DFT results

Task: estimate the r²SCAN+U result for LuCu7O12 in Im-3.
Answer: cell volume (40 atoms) 378.0 Å³

Q: What does LDA give for YSiGeNbSe8 in I-4m2?
A: The unit cell volume (24 atoms) is 589.7 Å³.

Task: estimate the HSE06 result for LiHF2 in P3221.
Answer: unit cell volume (Z = 3) 137.9 Å³

Task: estimate the rVV10+SOC result for NaCl-type tin telluride.
Answer: volume of the conventional unit cell 269.4 Å³ and number of atoms in the cell 8

Q: What does PBE+D4 give for Ga2AlNAs2 in I-4m2?
A: The unit-cell volume (Z = 2) is 223.2 Å³.

Q: What does r²SCAN+rVV10 give for NbMoMn3P5 in Pnnm?
A: The conventional cell volume is 580.0 Å³ and the number of formula units Z is 4.

Q: What does HSE06 give for Al$_2$Cr$_3$NbC$_2$ in P3m1?
A: The cell volume (Z = 1) is 92.85 Å³.

Task: estimate the RPBE result for wurtzite zinc selenide.
Answer: unit cell volume 97.75 Å³ and number of formula units Z 2

Q: What does PBEsol give for Ga$_2$Fe in P4/mmm (remark: not the ground state; doubtful)?
A: The unit cell volume is 44.35 Å³ and the number of formula units Z is 1.

Task: estimate the LDA result for SiS$_2$ (silicon disulfide) in Pnnm.
Answer: unit cell volume 97.67 Å³, number of atoms in the cell 6 and volume per atom 16.28 Å³

Task: estimate the MEAM (force field) result for Ni$_6$Pd in R-3m.
Answer: unit cell volume (hexagonal axes, Z = 3) 244.6 Å³

Q: What does r²SCAN give for CdCuEr$_2$ in Fm-3m?
A: The cell volume is 360.0 Å³, the number of formula units Z is 4 and the volume per atom is 22.50 Å³.

Task: estimate the r²SCAN+rVV10 result for ScAgSe$_2$ in R3m.
Answer: cell volume (hexagonal axes) 281.0 Å³ and number of atoms in the cell 12

Q: What does MACE-MPA-0 (machine-learned potential) give for NbCrSnSrO$_6$ in F-43m (remark: not the ground state)?
A: The unit-cell volume (40 atoms) is 517.1 Å³.

Task: estimate the PBE result for AlNbO$_4$ (aluminum niobate) in P6$_4$22.
Answer: unit cell volume 353.9 Å³ and number of formula units Z 3

Q: What does vdW-DF-cx give for Hf$_8$AsTe$_7$Se$_{32}$ in C2/m?
A: The unit cell volume (Z = 2) is 2460 Å³ and the volume per atom is 25.63 Å³.

Task: estimate the CHGNet 0.3.0 (machine-learned potential) result for CrSb$_2$ (chromium diantimonide) in Pnn2.
Answer: cell volume 136.4 Å³ and number of formula units Z 2

Task: estimate the rev-vdW-DF2 result for Cu2ZnSnSTeSe2 in P1.
Answer: conventional cell volume (8 atoms) 195.9 Å³

Task: estimate the PBEsol result for CSi$_3$O$_8$ in R3m.
Answer: volume of the unit cell (hexagonal axes, 36 atoms) 545.9 Å³

Task: estimate the PET-OMAD-S+D3(BJ) (machine-learned potential) result for ordered Mg$_{0.5}$Hg$_{0.5}$SiP$_2$ in I-4.
Answer: unit-cell volume 322.8 Å³, number of atoms in the cell 16 and volume per atom 20.18 Å³

Task: estimate the MACE-MPA-0 (machine-learned potential) result for WNb$_2$TaO$_8$ in P-1 (remark: doubtful: it relaxed to a cell whose proportions differ from the given one's by over 8%).
Answer: unit cell volume (Z = 1) 149.6 Å³

Q: What does r²SCAN+U give for U2O5 in C2/m?
A: The cell volume V (Z = 2) is 188.3 Å³.

Task: estimate the HSE06 result for YLa$_3$O in Pm-3m.
Answer: cell volume V (5 atoms) 140.3 Å³ and volume per atom 28.06 Å³

Task: estimate the PBEsol result for W$_5$Ti$_2$ in C2/m.
Answer: unit-cell volume 219.0 Å³, number of formula units Z 2 and volume per atom 15.64 Å³

Q: What does PET-OMat-S (machine-learned potential) give for MnSn$_2$ (manganese distannide) in I4/mcm?
A: The unit-cell volume (12 atoms) is 232.2 Å³.

Q: What does r²SCAN+D3(BJ) give for TaHf$_2$S$_5$Te in Cm?
A: The cell volume (18 atoms) is 410.6 Å³.

Task: estimate the PBE result for Te (tellurium) in P3$_1$21.
Answer: volume of the unit cell 102.0 Å³ and number of atoms in the cell 3

Q: What does r²SCAN give for ZnAg$_4$La$_5$ in P4/mmm?
A: The cell volume is 274.7 Å³, the number of formula units Z is 1 and the volume per atom is 27.47 Å³.

Q: What does PBE+D3(BJ) give for BaGeAs$_2$ in P3m1?
A: The volume of the unit cell is 132.5 Å³, the number of atoms in the cell is 4 and the volume per atom is 33.13 Å³.

Q: What does r²SCAN give for Y(TeO3)Cl in Pnma?
A: The unit cell volume is 469.4 Å³ and the number of atoms in the cell is 24.

Q: What does PBE+D3(BJ) give for Sn$_4$As$_3$ in R-3m?
A: The unit-cell volume (hexagonal axes) is 531.3 Å³ and the number of formula units Z is 3.

Task: estimate the PBEsol result for Hf2N2O in C2/m.
Answer: unit cell volume (Z = 6) 347.8 Å³